rVV10 predicts that rhombohedral Bi2Se3 (-1.2% [11-20] uniaxial strain) has a strain-induced change in total energy of 0.790 meV/atom and a σ_uniaxial (tensile > 0) of -0.708 GPa. r2SCAN+D4 predicts that CH7N7O4 [Pc] (+1.5% biaxial strain in the (001) plane) has a strain-induced change in total energy of 0.260 meV/atom and a half-trace of the in-plane stress tensor (compression negative) of 0.301 GPa. DFT (LDA) gives AlScY2O6 [R-3] (+1.6% [0001] uniaxial strain) a strain-induced change in total energy of 2.123 meV/atom and a σ_uniaxial (tensile > 0) of 3.864 GPa. SevenNet-0 (machine-learned potential) gives LaBaTe2 [R-3m] (+1% isotropic strain within the (0001) plane) a strain-induced change in total energy of 0.854 meV/atom and a half-trace of the in-plane stress tensor (compression negative) of 0.356 GPa. MEAM (force field) predicts that NiPt [Amm2] (-0.5% uniaxial strain along [001]) has a strain-induced change in total energy of 0.226 meV/atom and a σ_uniaxial (tensile > 0) of -1.113 GPa. MACE-MPA-0 (machine-learned potential) gives FeTlSe2 [C2/m] (-3% strain along [010], no Poisson relaxation) (remark: not the ground state) a strain-induced change in total energy of 3.576 meV/atom and a σ_uniaxial (tensile > 0) of -1.605 GPa. PET-OMAD-S (machine-learned potential) gives ordered In0.5Ga2.5BP4 [R3m] (+1.6% [0001] uniaxial strain) a strain-induced change in total energy of 2.633 meV/atom and a σ_uniaxial (tensile > 0) of 2.815 GPa. PET-OMAD-S (machine-learned potential) predicts that cubic perovskite SrSiO3 (-1% isotropic strain within the (001) plane) has a strain-induced change in total energy of 2.203 meV/atom and a half-trace of the in-plane stress tensor (compression negative) of -3.651 GPa. rigid-ion Morse (force field) gives Al2ZnO4 spinel (-2.25% strain along [110], no Poisson relaxation) a strain-induced change in total energy of 5.685 meV/atom and a σ_uniaxial (tensile > 0) of -8.849 GPa. DFT-PBEsol predicts that PtK2Se2 [Immm] (strained +2.25% in shear between [100] and [010]) has a strain-induced change in total energy of 0.769 meV/atom and a σ_shear of 0.414 GPa. PET-MAD-S 1.6 (machine-learned potential) gives Sc4GeTe3 [Pm-3m] (+2% isotropic strain within the (001) plane) a strain-induced change in total energy of 10.32 meV/atom and a half-trace of the in-plane stress tensor (compression negative) of 3.201 GPa. PBEsol+D3(BJ) predicts that alpha-AgGaO2 [R-3m] (+1.5% shear strain between [11-20] and [0001]) has a strain-induced change in total energy of 0.110 meV/atom and a σ_shear of 0.200 GPa. DFT-PBEsol gives ordered In0.2Ga0.2Al0.6P [Imm2] (+0.5% isotropic strain within the (001) plane) a strain-induced change in total energy of 0.394 meV/atom and a half-trace of the in-plane stress tensor (compression negative) of 0.590 GPa. DFT-PBEsol predicts that BiIn2SbSe4 [P2/m] (+1.6% isotropic strain within the (001) plane) has a strain-induced change in total energy of 2.756 meV/atom and a half-trace of the in-plane stress tensor (compression negative) of 1.036 GPa. r2SCAN+rVV10 gives MoO3 [Cmcm] (+0.5% [010] uniaxial strain) a strain-induced change in total energy of -0.038 meV/atom and a σ_uniaxial (tensile > 0) of 0.178 GPa. AM05 predicts that Ag2Ga2S3Te [C2] (+0.75% biaxial strain in the (010) plane) has a strain-induced change in total energy of 0.465 meV/atom and a half-trace of the in-plane stress tensor (compression negative) of 0.478 GPa.